crystal, space group, case, method, remark, result
cobalt trifluoride (CoF3), C2/c, "double counting: following, kelvin: 600", "PBEsol+DMFT at 600 K, paramagnetic", -, PM-state E_gap (DMFT) 4.3 eV; largest long-lived local moment along one axis in paramagnetic DMFT 3.8 Bohr magnetons; largest instantaneous local magnetic moment along one axis from DMFT 3.83 Bohr magnetons
ScRb3OF4, Immm, -, r2SCAN, -, cell volume per atom 18.6 A^3/atom
Al3P2As, P3m1, -, LDA, -, elastic stiffness constant C13 45.49 GPa; elastic stiffness constant C33 163.8 GPa; elastic stiffness constant C44 39.86 GPa; Poisson's ratio (Hill) 0.274; empirical Vickers hardness estimate 6.838 GPa; isotropic aggregate V_P 7.079 km s⁻¹
Al4SiS4, I-4, -, r2SCAN+rVV10, -, D_calc 2.25 g/cc; energy above the lowest-energy combination of other phases 14 meV/atom; energy of cohesion 4.49 eV per atom
Os2FeSi, Fm-3m, -, r2SCAN, -, total magnetic moment per atom 1.01 μ_B/atom
Hf2Se3S, Cm, "sheet, 3 layers", PBE+D3(BJ), -, energy of cleavage 0.43 J/m^2
AuRa, Pm-3m, -, anisotropic Eliashberg theory in PBEsol, -, critical temperature within the anisotropic Migdal–Eliashberg formalism 0.9 K
Y4SiAs3, Pm-3m, -, r2SCAN, -, resistivity ρ at 300 K 22.7 micro-ohm cm
GeAs2S5, P21, -, r2SCAN+D4, -, D_calc 2.77 g/cc; energy above the lowest-energy combination of other phases 41 meV/atom
bismuth oxyselenide (Bi2O2Se), I4/mmm, +0.75% biaxial strain parallel to (001), r2SCAN, -, calculated smallest direct gap 1.787 eV
IrRh3Sc2(10-10), P6_3/mmc, -, PET-MAD, -, "MLIP molecular adsorption energy of CH4 (MLIP-relaxed structures) -0.35 eV; CH4 dissociation final-state energy E_FS (adjacent fragments, ML potential energies and geometries) -0.97 eV"
La3SbTe3, Cc, -, r2SCAN+rVV10, -, cell volume per atom 32.2 A^3/atom
tantalum carbide (TaC), P-6m2, at the lattice parameters of WC, PBEsol, -, calculated bandgap 0.00 eV
InBi3O6, Ia-3, -, r2SCAN, -, cell volume per atom 16.3 A^3/atom
TaOsK2O6, P4/mmm, -, r2SCAN, -, calculated minimum direct band gap 1.05 eV
Zn6Pm2Si3, P-62m, -, r2SCAN, 4f moments left out, total magnetic moment per atom 0.00 μ_B/atom
RaLiCl3, P4/mbm, -, r2SCAN, without LO-TO splitting, highest Γ-point phonon frequency 320 cm^-1
ScTcB2, I41md, -, r2SCAN, -, cell volume per atom 10.9 A^3/atom
Y2LuB6, R-3m, -, PET-OMAD-S (machine-learned potential), -, polycrystalline transverse sound velocity 4.651 km s⁻¹; Debye temperature derived from elastic moduli 675.0 K
PdK2As2, Cmcm, -, HSE06, -, calculated minimum direct band gap 1.59 eV
RhRuYB2, Fdd2, -, PBE, -, total magnetic moment per atom 0.00 μ_B/atom
BeCO3, Ama2, -, PBE0, -, calculated bandgap 8.68 eV
Ca2YN2, R3m, -, r2SCAN, -, ΔE_f -1.31 eV per atom
OsZr, Pm-3m, -, r2SCAN, -, D_calc 13.33 g/cc; energy above the lowest-energy combination of other phases -114 meV/atom; energy of cohesion 7.53 eV per atom; electronic density of states at the Fermi level N(E_F) 0.18 per eV per atom
SrSnN2, R-3m, -, r2SCAN, -, conduction-band effective mass 0.18 m_0
HfSSe, P3m1, "two-dimensional (2D) nanosheet, number of layers: 4", PET-MAD-S 1.6+D3(BJ) (machine-learned potential), -, energy of cleavage 0.34 J/m^2
TaCu2NaS4, P-42m, -, r2SCAN+rVV10, -, D_calc 4.03 g/cc; energy of cohesion 4.63 eV per atom
Ga2In4As3Sb3, C2, -, PBEsol, -, cell volume per atom 29.2 A^3/atom
PbCs2I2Br2, I4/mmm, -, r2SCAN+rVV10, -, ΔE_f -1.50 eV per atom
HfZrCN, P4/mmm, -, PET-OMat-S (machine-learned potential), -, bulk modulus 238 GPa
gallium selenide (GaSe), P-6m2, "two-dimensional (2D) nanosheet, number of layers: 2", PET-OMat-S+D3(BJ) (machine-learned potential), -, energy of cleavage 0.31 J/m^2
Al2CuTlTe4, Amm2, -, HSE06+D3, -, ΔE_f -0.39 eV per atom